Simulation summary

DFT-r2SCAN predicts that cubic MgPdZn<sub>4</sub> (F-43m) has an energy above the hull (EAH) of 27 meV atom⁻¹, a cohesion energy of 2.27 eV/atom, a total DOS at the Fermi energy of 0.18 per eV per atom, a bare electronic specific heat coefficient γ of 2.52 mJ/(mol K²) and a theoretical density of 7.49 g/cm^3. DFT-r2SCAN gives Hf2VAl3 (P63/mmc) an energy above the hull (EAH) of 28 meV atom⁻¹, a cohesion energy of 5.15 eV/atom, a total DOS at the Fermi energy of 0.25 per eV per atom, a bare electronic specific heat coefficient γ of 3.54 mJ/(mol K²), a theoretical density of 7.78 g/cm^3 and a formation energy with SOC of -0.459 eV/atom. r²SCAN+rVV10 gives cubic Ba<sub>3</sub>InO (Pm-3m) an energy above the hull (EAH) of 0.0 meV atom⁻¹, a cohesion energy of 3.87 eV/atom, a total DOS at the Fermi energy of 0.69 per eV per atom, a bare electronic specific heat coefficient γ of 8.20 mJ/(mol K²) and a theoretical density of 5.49 g/cm^3. DFT-r2SCAN gives MnFeSn4 (I4/mcm) an energy above the hull (EAH) of 93 meV atom⁻¹, a cohesion energy of 3.41 eV/atom, a total DOS at the Fermi energy of 0.27 per eV per atom, a bare electronic specific heat coefficient γ of 3.78 mJ/(mol K²), a theoretical density of 7.88 g/cm^3 and a formation energy with SOC of 0.079 eV/atom. DFT-r2SCAN gives tetragonal In<sub>2</sub>Pd<sub>3</sub>Sc (P4/mmm) an energy above the hull (EAH) of 64 meV atom⁻¹, a cohesion energy of 4.24 eV/atom, a total DOS at the Fermi energy of 0.42 per eV per atom, a bare electronic specific heat coefficient γ of 6.00 mJ/(mol K²) and a theoretical density of 9.34 g/cm^3. DFT-r2SCAN predicts that orthorhombic BiLaRh<sub>2</sub> (Pnma) has an energy above the hull (EAH) of 98 meV atom⁻¹, a cohesion energy of 4.86 eV/atom, a total DOS at the Fermi energy of 0.80 per eV per atom, a bare electronic specific heat coefficient γ of 7.56 mJ/(mol K²), a theoretical density of 10.62 g/cm^3 and a formation energy with SOC of -0.557 eV/atom. r²SCAN+U predicts that monoclinic BiMnO<sub>3</sub> (Cc) has an energy above the hull (EAH) of 28 meV atom⁻¹, a total DOS at the Fermi energy of 0.07 per eV per atom, a bare electronic specific heat coefficient γ of 0.85 mJ/(mol K²), a theoretical density of 8.34 g/cm^3 and a formation energy with SOC of -1.585 eV/atom. In the lab, BiMnO3 (perovskite) shows a density of 8.43 g/cm³ (from unit-cell volume). DFT-r2SCAN gives monoclinic C<sub>5</sub>SSc<sub>12</sub> (C2/m) an energy above the hull (EAH) of 29 meV atom⁻¹, a cohesion energy of 5.67 eV/atom, a total DOS at the Fermi energy of 0.42 per eV per atom, a bare electronic specific heat coefficient γ of 17.6 mJ/(mol K²) and a theoretical density of 3.19 g/cm^3. DFT-r2SCAN gives trigonal CuFeSb<sub>2</sub> (P-3m1) an energy above the hull (EAH) of 90 meV atom⁻¹, a cohesion energy of 3.32 eV/atom, a total DOS at the Fermi energy of 0.51 per eV per atom, a bare electronic specific heat coefficient γ of 4.80 mJ/(mol K²), a theoretical density of 7.80 g/cm^3 and a formation energy with SOC of 0.092 eV/atom. DFT-r2SCAN gives Sr2Ca6Ru (Fm-3m) an energy above the hull (EAH) of 42 meV atom⁻¹, a cohesion energy of 2.45 eV/atom, a total DOS at the Fermi energy of 0.76 per eV per atom, a bare electronic specific heat coefficient γ of 16.11 mJ/(mol K²) and a theoretical density of 2.29 g/cm^3. DFT-r2SCAN gives monoclinic BaGe<sub>2</sub>Zn<sub>3</sub> (C2/m) an energy above the hull (EAH) of 78 meV atom⁻¹, a cohesion energy of 2.67 eV/atom, a total DOS at the Fermi energy of 0.20 per eV per atom, a bare electronic specific heat coefficient γ of 2.76 mJ/(mol K²) and a theoretical density of 6.32 g/cm^3. DFT-r2SCAN gives monoclinic EuO<sub>4</sub>Te (P2) an energy above the hull (EAH) of 78 meV atom⁻¹, a cohesion energy of 4.61 eV/atom, a total DOS at the Fermi energy of 0.72 per eV per atom, a bare electronic specific heat coefficient γ of 10.20 mJ/(mol K²), a theoretical density of 6.35 g/cm^3 and a formation energy with SOC of -1.971 eV/atom.